Calculated properties

r²SCAN predicts that Rb2Na3Lu5O10 (space group R-3m) has a heat of formation of -3.00 eV/atom. r2SCAN+rVV10 predicts that Cu2ZrTe3 (space group C2/m) has a CIELAB lightness L* of 70, an a* coordinate in CIELAB color space of 0.00, a colour coordinate b* of 2 and a C* of 2. r2SCAN+rVV10 gives Na2TlCl3 (space group Pmc21) a hole effective mass along the c axis of 1.4 m_e, an effective hole mass parallel to a of 1.7 m_e and a m*_h,b of 2.5 m_e. r²SCAN gives ScCu6In6 (space group Immm) a heat of formation of -0.16 eV/atom. r²SCAN gives NbNiRhGa (space group I-4m2) a Nb 4d PDOS at E_F (states/eV/Nb atom) of 0.16, a Ni 3d PDOS at E_F (states/eV/Ni atom) of 0.18, a Rh 4d PDOS at E_F (states/eV/Rh atom) of 0.14, a Ga 4s PDOS at E_F (states/eV/Ga atom) of 0.002 and a Ga 4p PDOS at E_F (states/eV/Ga atom) of 0.11. HSE12 gives the (010) SrCuInSe3 surface (space group P21/m) (thickness t = 8.1 Å) a computed lowest direct band-gap energy E_dir of 2.572 eV. r²SCAN gives the (11-20) CuAlF6 surface (space group R-3) (thickness t = 9.7 Å) an E_vac − E_CBM of 9.77 eV. r²SCAN predicts that amorphous Ta50Y50 (remark: a learned potential made the glass) has a gravimetric density of 8.819 g/cm3, a mean coordination number of 12.09, a bond length averaged over all bonds of 3.277 Å and a formation energy per atom (E_form) of 0.302 eV/atom. r²SCAN gives SrMg2Au (space group Cmcm) an a-axis length of 4.429 Å, a lattice parameter b of 11.37 Å, a lattice parameter c of 8.332 Å, a volumetric mass density of 5.275 g/cm3, a mean nearest-neighbour (NN) spacing of 2.921 Å and a shortest interatomic contact of 2.826 Å. GGA-PBEsol gives MgZr3Au2NiAl2 (space group Amm2) a computed band gap E_g of 0.00 eV. r²SCAN gives Ni2Rh3Pt8 (space group P-1) a Ni magnetic moment of 1.14 μ_B. HSE06 + spin-orbit coupling gives electrons in LiGaRh4O8 (space group F-43m) a 900 K Seebeck coefficient when doped to 1e+18 carriers per cubic centimeter of -660 μV K⁻¹, a 900 K Seebeck coefficient when doped to 1e+19 carriers per cubic centimeter of -462 μV K⁻¹, a 900 K Seebeck coefficient when doped to 1e+20 carriers per cubic centimeter of -268 μV K⁻¹ and a 900 K Seebeck coefficient when doped to 1e+21 carriers per cubic centimeter of -104 μV K⁻¹.